Simulation summary

[PET-MAD-S 1.6 (machine-learned potential)] AuAgMg2 [P4/mmm]: volume of the unit cell = 70.52 Å³, number of formula units Z = 1, volume per atom = 17.63 Å³
[MACE-MPA-0 (machine-learned potential)] GaMn3 [Pm-3n] (remark: not the ground state): volume of the unit cell = 99.71 Å³, number of formula units Z = 2
[GGA-PBEsol] AgCsO [I4/mmm]: volume of the unit cell (24 atoms) = 630.9 Å³
[r²SCAN+rVV10] ordered Hg0.5Cd0.25Zn0.25Se [I-4]: volume of the unit cell = 432.2 Å³, number of atoms in the cell = 16
[r²SCAN] Ir2Ti [Cmmm]: volume of the unit cell (12 atoms) = 174.2 Å³
[r²SCAN+rVV10] Gd2TeSe2 [Immm]: volume of the unit cell (Z = 2) = 326.7 Å³, volume per atom = 32.67 Å³
[r²SCAN] AgPtY [Cmcm]: volume of the unit cell (Z = 4) = 244.8 Å³
[r²SCAN] magnesium germanium arsenide (MgGeAs2) [Pna21]: volume of the unit cell = 395.8 Å³, number of formula units Z = 4
[LDA+U] CoTeBr [R3m]: volume of the unit cell (hexagonal axes, 9 atoms) = 196.4 Å³
[SevenNet-l3i5+D3(BJ) (machine-learned potential)] Ga3Al5Sb4As4 [Cm]: volume of the unit cell = 839.9 Å³, number of formula units Z = 2
[rev-vdW-DF2] Sc2Ge2Te5 [P-3m1]: volume of the unit cell (Z = 1) = 256.8 Å³, volume per atom = 28.54 Å³
[MACE-MPA-0 (machine-learned potential)] Cs2HfI6 [Fm-3m]: volume of the unit cell = 1738 Å³, number of atoms in the cell = 36
[GGA-PBEsol] InAgBa6 [P-6m2] (remark: doubtful): volume of the unit cell (Z = 1) = 332.4 Å³
[PBE+D3(BJ)] ReW3S2Se6 [P3m1]: volume of the unit cell (12 atoms) = 228.2 Å³
[r²SCAN] OsCuBa2O6 [I4/mmm]: volume of the unit cell = 266.4 Å³, number of atoms in the cell = 20
[MACE-MPA-0 (machine-learned potential)] InBAsSb [R3m]: volume of the unit cell (hexagonal axes, 12 atoms) = 286.7 Å³, volume per atom = 23.89 Å³
[r²SCAN] distrontium cerate (Sr2CeO4) [Pbam]: volume of the unit cell = 228.6 Å³, number of atoms in the cell = 14, volume per atom = 16.33 Å³
[r²SCAN] KNaIn2S4 [R-3m]: volume of the unit cell (hexagonal axes) = 538.1 Å³, number of formula units Z = 3
[GGA-PBEsol] Ti3C2N [P-3m1]: volume of the unit cell = 58.16 Å³, number of atoms in the cell = 6, volume per atom = 9.693 Å³
[HSE] CaLiP [P63/mmc]: volume of the unit cell (6 atoms) = 115.3 Å³
[r²SCAN] AgCaBaF7 [P21/c]: volume of the unit cell (40 atoms) = 598.0 Å³
[GGA-PBE] PtBiSb [R3]: volume of the unit cell (hexagonal axes, Z = 12) = 917.6 Å³, volume per atom = 25.49 Å³
[SevenNet-l3i5 (machine-learned potential)] CuAg2 [I4/mmm]: volume of the unit cell = 96.20 Å³, number of formula units Z = 2
[r²SCAN+rVV10] KCs2SbBr6 [Fm-3m]: volume of the unit cell = 1584 Å³, number of atoms in the cell = 40
[GGA-PBEsol] SnSi11 [C222]: volume of the unit cell (Z = 2) = 384.9 Å³, volume per atom = 16.04 Å³
[GGA-PBE] LuScAl2O6 [Fm-3m]: volume of the unit cell = 390.4 Å³, number of atoms in the cell = 40
[HSE] B1 cobalt monocarbide: volume of the unit cell = 61.83 Å³, number of formula units Z = 4
[rVV10] SnGe3SeS2Te [Pm]: volume of the unit cell = 210.9 Å³, number of formula units Z = 1
[HSE] manganese aluminum boride MAB phase [Cmmm]: volume of the unit cell = 87.93 Å³, number of atoms in the cell = 10
[GGA-PBEsol] Y6SiGe5 [C2]: volume of the unit cell (Z = 2) = 524.2 Å³, volume per atom = 21.84 Å³
[r²SCAN+rVV10] Cu2CaNa2GeSiSe6 [P1]: volume of the unit cell = 308.0 Å³, number of formula units Z = 1
[r²SCAN] Hf3Si2N6 [P63/mmc]: volume of the unit cell = 234.7 Å³, number of formula units Z = 2, volume per atom = 10.67 Å³